| Crystal | Symmetry | Functional | Long-wavelength index of refraction | Electronic contribution to the dielectric constant | Refractive index at 589 nm | Optical anisotropy Δn in the long-wavelength limit | Optical anisotropy Δn (589 nm) | Threshold energy for direct absorption of 1 per micrometer [eV] |
|---|---|---|---|---|---|---|---|---|
| Fe1 Se5 U2 | C2/c | r2SCAN shifted to the HSE06 gap | 3.51 | 12.3 | 3.30 | 0.497 | 0.855 | 1.26 |